Calculated properties

Compound; Space group; Case; Method; Remark; Result
Ti5Pb; Cmmm; -; DFT-PBEsol; -; density of states within about 0.2 eV of the Fermi level 1.262 states/eV per atom
Sm3Au3Sb4; I-43d; -; r²SCAN+rVV10 shifted to the HSE06 gap; 4f levels left out; "refractive index at long wavelengths 4.61; electronic permittivity 21.2; refractive index at 589 nm 4.97; onset of direct absorption at 1 per μm 1.22 eV; calculated onset above band gap 0.31 eV; onset of direct absorption at 10 per μm 1.60 eV"
La2FeC; Immm; -; r²SCAN+rVV10; -; volume 25.4 Å³/atom
MgPb3Sn2Te6; C2/m; at 2 GPa; DFT-r2SCAN; -; volume 31.3 Å³/atom
Sc2WB6; P6/mmm; -; DFT-r2SCAN; -; resistivity times mean free path along worst axis 26.2 ×10⁻¹⁶ Ω m²
LiTi2N3; Immm; -; DFT-HSE06; -; calculated band gap 1.00 eV
interface between Pt(111) and Al-terminated Ti2AlN(0001) (211 MAX type); -; -; r²SCAN+rVV10; this method failed its lab check; "work of separation 4.83 J/m²; contact angle 0 degrees"
MgCoGeH; P4/nmm; spin polarisation off; DFT-r2SCAN; -; energy of formation -0.03 eV/atom
(100) Au4In surface; I4/m; 13.2 Å thick film; r²SCAN+D3(BJ); doubtful: the cells may differ in a second way, such as a distortion that only some of them made, so their differences needn't come from the stated change; surface energy 1.20 J/m2
ordered Cu3Ta0.5Nb0.5S4; P-4m2; -; DFT-HSE06; -; calculated band gap with spin-orbit coupling 2.66 eV
LaNi3Cu2; P6/mmm; (0001) plane strained biaxially by +1.2%; optB88-vdW; -; "density of states within about 0.2 eV of the Fermi level 0.593 states/eV per atom; energy relative to the unstrained cell 2.879 meV/atom; mean in-plane stress, positive in tension 2.575 GPa"
Cs3Eu4Cl12; Im-3; -; r²SCAN+U; -; magnon bandwidth 0.52 meV
Ca2Au3Zn6; P-62m; -; DFT-r2SCAN; -; "permittivity at 633 nm (ε1) -18; permittivity at 633 nm (ε2) 15"
LiInSn2P4; I-4; -; DFT-r2SCAN; -; "density 4.10 g/cm³; cohesive energy 3.29 eV/atom"
η-AuSn4; Ccce; uniaxial [100] strain of +1.6%; DFT-HSE06; -; lowest optical phonon at the zone centre (negative if imaginary) 31.83 cm⁻¹
NaSmS2; R-3m; at 300 K; DFT-r2SCAN; -; "median speed (heat carriers along the worst direction) 1.9 km/s; median lifetime (heat carriers along the worst direction) 25 ps"
Sc2Se3; R-3; -; DFT-r2SCAN; -; "elastic constant (C11) 103 GPa; elastic constant (C12) 30.2 GPa; elastic constant (C13) 31.9 GPa; elastic constant (C33) 94.6 GPa; elastic constant (C44) 32.7 GPa; elastic constant (C14) -0.8 GPa"
RbHg2FeF8; P-1; -; r²SCAN+U; -; "hole mass (at 19° from [11−1]) 1.0 m_e; hole mass (at 15° from [111]) 3.8 m_e"
CaMgSi2O6; C2/c; Mn on Mg's site, in the growth that favours it most; r²SCAN with HSE06 band edges; "further charges may be stable; Its formation energy is below zero at every Fermi level, so either the crystal takes up this defect in bulk, or a competing phase that would limit it isn't listed"; formation energy with Fermi level in mid gap -0.34 eV
FrKCl2; R-3m; -; LDA+SOC; -; energy of formation -2.06 eV/atom
Fe2Pd9Sn; P4/mmm; -; DFT-r2SCAN; -; volume 14.9 Å³/atom
SrTaIr; P4/nmm; neutral Sr-on-Ta antisite defect (Sr(Ta)), 24-atom cell, μ_i = μ_i(pure element); DFT-r2SCAN; -; defect formation energy 2.23 eV
HgCdS2; Pna21; -; HSE06 + spin-orbit coupling; -; "undoped conductivity over relaxation time (a, 900 K) 0.0017 ×10¹⁸ per Ω m s; undoped conductivity over relaxation time (b, 900 K) 0.0017 ×10¹⁸ per Ω m s; undoped conductivity over relaxation time (c, 900 K) 0.0019 ×10¹⁸ per Ω m s"
AgZn5; Cmmm; uniaxial [010] strain of -0.75%; r²SCAN+rVV10; -; volume 14.3 Å³/atom
Pd7AuGa2; I4/mmm; -; DFT-r2SCAN; -; energy of formation -0.36 eV/atom
InP; -; S-vacancy pair (S(P)–V(P)); DFT-HSE06; the host may rearrange around S_P–v_P(0); "binding energy (positive if they attract) (Fermi level at the conduction band's bottom) 0.41 eV; binding energy (positive if they attract) (between neutral defects) 0.81 eV"
Zr4NiSi4; C2/m; -; DFT-r2SCAN; -; "nearest neighbours (Ni–Si) 2.31 Å; nearest neighbours (Si–Si) 2.43 Å; nearest neighbours (Zr–Si) 2.73 Å"
Ru3Rh; P6_3/mmc; -; DFT-r2SCAN; -; "electrons per atom (filled shells, Ru 4d) 7.1; band centre from the Fermi level (filled shells, Ru 4d) -3.33 eV; electrons per atom (filled shells, Rh 4d) 8.1; band centre from the Fermi level (filled shells, Rh 4d) -3.65 eV"
Nb6WRh; I4/mmm; -; DFT-r2SCAN; -; calculated band gap with spin-orbit coupling 0.00 eV
Ag2HgSnTe2S2; Fmm2; -; r²SCAN + spin-orbit coupling; The undoped crystal's own electrons and holes change the coefficient by 10 μV/K or more up to 10¹⁹ per cm³ at 300 K, up to 10²⁰ at 600 K and up to 10²⁰ at 900 K, and the second set's often at heavier doping and lower temperature too. Those values, of which some even have their sign reversed, hang on the overlap, and on giving electrons and holes the same relaxation time. r2SCAN can close a real gap. HSE06 gives these bands a gap of 0.29 eV; "undoped conductivity over relaxation time (c, 300 K) 0.70 ×10¹⁸ per Ω m s; undoped conductivity over relaxation time (c, 600 K) 2.1 ×10¹⁸ per Ω m s; undoped conductivity over relaxation time (c, 900 K) 4.1 ×10¹⁸ per Ω m s"
Cmcm NiB(010) on F-43m ZnTe(110); -; -; r²SCAN+rVV10; -; "shortest distance across 2.36 Å; interface dipole 0.397 eV"
NiRhTe4; P2/m; -; r²SCAN+rVV10; -; "colour CIELAB (L*) 82; colour CIELAB (a*) 0.00; colour CIELAB (b*) 3; colour CIELAB (C*) 3"